Formula, Symmetry, Method, Remark, Result
Ta4Co2C, Fd-3m, r2SCAN meta-GGA, -, energy above hull 22 meV/atom; cohesive energy 7.38 eV/atom; states at Fermi level 0.58 per eV per atom; unenhanced Sommerfeld coefficient 9.59 mJ/(mol K²); density 14.43 g/cm³; formation energy with spin-orbit coupling -0.405 eV/atom
NbO6ScSn2, "Amm2, no. 38", DFT (PBEsol), -, lowest optical phonon at the zone centre (negative if imaginary) 64.65 cm⁻¹; mean electronic relative permittivity 6.284; mean linear thermal expansion coefficient at 300 K 4.683 10⁻⁶/K; mean Grüneisen parameter at 300 K 0.551; heat capacity at constant pressure at 300 K 203.6 J/(mol K); entropy at 298.15 K 241.1 J/(mol K)
La2FeAl3, P63/mmc, r2SCAN meta-GGA, -, energy above hull 79 meV/atom; cohesive energy 4.24 eV/atom; states at Fermi level 0.65 per eV per atom; unenhanced Sommerfeld coefficient 9.24 mJ/(mol K²); density 5.31 g/cm³
In2Pd3Sc2, "R-3m, no. 166", r2SCAN meta-GGA, -, energy above hull 66 meV/atom; cohesive energy 4.38 eV/atom; states at Fermi level 0.34 per eV per atom; unenhanced Sommerfeld coefficient 5.60 mJ/(mol K²); density 7.90 g/cm³
AuPdV, "C2/c, no. 15", r2SCAN meta-GGA, -, energy above hull 57 meV/atom; cohesive energy 4.26 eV/atom; states at Fermi level 0.53 per eV per atom; unenhanced Sommerfeld coefficient 3.75 mJ/(mol K²); density 12.61 g/cm³; formation energy with spin-orbit coupling -0.217 eV/atom
C2Hf4SZn, "P-6m2, no. 187", r2SCAN meta-GGA, -, energy above hull 51 meV/atom; cohesive energy 6.69 eV/atom; states at Fermi level 0.39 per eV per atom; unenhanced Sommerfeld coefficient 7.28 mJ/(mol K²); density 11.11 g/cm³; formation energy with spin-orbit coupling -1.047 eV/atom
BaAg6P2, P4/mmm, r2SCAN meta-GGA, -, energy above hull 59 meV/atom; cohesive energy 3.17 eV/atom; states at Fermi level 0.24 per eV per atom; unenhanced Sommerfeld coefficient 5.04 mJ/(mol K²); density 7.72 g/cm³
Al4Pt2Sc, "Pnma, no. 62", r2SCAN meta-GGA, -, energy above hull 40 meV/atom; cohesive energy 5.24 eV/atom; states at Fermi level 0.44 per eV per atom; unenhanced Sommerfeld coefficient 7.28 mJ/(mol K²); density 7.74 g/cm³; formation energy with spin-orbit coupling -0.988 eV/atom
Pt5Rh6V, "Cmmm, no. 65", r2SCAN meta-GGA, -, energy above hull 21 meV/atom; cohesive energy 5.69 eV/atom; states at Fermi level 1.00 per eV per atom; unenhanced Sommerfeld coefficient 28.4 mJ/(mol K²); density 15.96 g/cm³; formation energy with spin-orbit coupling -0.219 eV/atom
AuIrZr4, "F-43m, no. 216", r2SCAN meta-GGA, -, energy above hull 31 meV/atom; cohesive energy 6.13 eV/atom; states at Fermi level 0.76 per eV per atom; unenhanced Sommerfeld coefficient 10.74 mJ/(mol K²); density 9.97 g/cm³; formation energy with spin-orbit coupling -0.596 eV/atom
melt-quenched amorphous B63N7H30 (mass density 1.746 g cm⁻³), -, r²SCAN+rVV10, a learned potential made the glass, vibrational entropy at 300 K 0.748 k_B per atom; zero-point energy 172 meV/atom
BaTe3, P-421m, r²SCAN+rVV10, -, vibrational entropy (50 K) 44.0 J/(mol K); vibrational entropy (100 K) 97.2 J/(mol K); vibrational entropy (200 K) 161.2 J/(mol K); vibrational entropy (298 K) 200.0 J/(mol K); vibrational entropy (600 K) 269.2 J/(mol K); vibrational entropy (1000 K) 320.0 J/(mol K)